Crystal & Space group & System & Method & Result \\
\hline
VRh3 & Pm-3m & - & vdW-DF3-opt2 & density of states within about 0.2 eV of the Fermi level 0.602 states/eV per atom; mean Fermi velocity 4.821 10⁵ m/s \\
Pb$_2$Ge$_3$ & R-3m & on the lattice of Sn2Ge3 & DFT (PBEsol) & density of states within about 0.2 eV of the Fermi level 0.218 states/eV per atom \\
V$_5$Pt & Cmmm & - & r2SCAN meta-GGA & density of states within about 0.2 eV of the Fermi level 0.805 states/eV per atom; shear modulus (Hill average) 75.23 GPa; Young's modulus (Hill average) 202.5 GPa; Poisson's ratio (Hill average) 0.346; longitudinal speed of sound in a polycrystal 5.877 km/s; transverse speed of sound in a polycrystal 2.852 km/s \\
Fe$_2$Co$_2$Pd & I4/mmm & - & r2SCAN meta-GGA & density of states within about 0.2 eV of the Fermi level 0.579 states/eV per atom; spin polarisation near the Fermi level -60.48 %; shear modulus (Hill average) 87.71 GPa; Young's modulus (Hill average) 227.6 GPa; elastic constant C11 267.8 GPa; elastic constant C12 136.3 GPa \\